{"formula": "ScAu2", "sg": "I4/mmm", "xc": "optB88-vdW", "unit-cell volume [Å³]": 111.6, "number of formula units Z": 2, "volume per atom [Å³]": 18.60}
{"formula": "Ti₃VMo", "sg": "C2/m", "xc": "r2SCAN", "unit-cell volume (Z = 4) [Å³]": 322.2}
{"formula": "α-germanium telluride", "xc": "PBEsol", "unit-cell volume (hexagonal axes, 6 atoms) [Å³]": 157.2, "volume per atom [Å³]": 26.21}
{"formula": "LiAg₂NpSe₄", "sg": "P2/m", "xc": "r2SCAN", "unit-cell volume (Z = 1) [Å³]": 180.1}
{"formula": "NaLiSi2O5", "sg": "C2221", "xc": "r2SCAN", "unit-cell volume (Z = 4) [Å³]": 426.6, "volume per atom [Å³]": 11.85}
{"formula": "Ba₇CaCr₈F₄₀", "sg": "P1", "xc": "r2SCAN+U", "unit-cell volume [Å³]": 776.2, "number of atoms in the cell": 56}
{"formula": "Sr2CuWO6", "sg": "I4/m", "xc": "r2SCAN", "unit-cell volume [Å³]": 248.2, "number of formula units Z": 2}
{"formula": "CdSn₂ZnO₄", "sg": "Pm", "xc": "SCAN+rVV10", "unit-cell volume (8 atoms) [Å³]": 121.0}
{"formula": "KCd₁₃", "sg": "Fm3̄c", "xc": "PET-OMat-S (machine-learned potential)", "unit-cell volume (Z = 8) [Å³]": 2795}
{"formula": "SrSiCl₆", "sg": "Fm3̄m", "xc": "HSE06", "unit-cell volume [Å³]": 1058, "number of atoms in the cell": 32}
{"formula": "YBO2Se", "sg": "Cmc21", "xc": "SG4", "unit-cell volume (Z = 4) [Å³]": 382.3, "volume per atom [Å³]": 19.11}
{"formula": "rock-salt neptunium nitride", "xc": "r2SCAN", "remark": "doubtful", "unit-cell volume (8 atoms) [Å³]": 121.7}
{"formula": "Ni4GeSi3", "sg": "R3", "xc": "LDA", "unit-cell volume (hexagonal axes) [Å³]": 271.0, "number of formula units Z": 3}
{"formula": "Heusler Co₂HfGa", "xc": "r2SCAN", "unit-cell volume [Å³]": 218.2, "number of atoms in the cell": 16, "volume per atom [Å³]": 13.64}
{"formula": "KTi₆Ru₆Al₂Bi₂", "sg": "Pmm2", "xc": "r2SCAN", "unit-cell volume (Z = 1) [Å³]": 311.8}
{"formula": "Cu₂CdGeSeS₃", "sg": "P1", "xc": "SevenNet-l3i5 (machine-learned potential)", "unit-cell volume [Å³]": 170.0, "number of atoms in the cell": 8}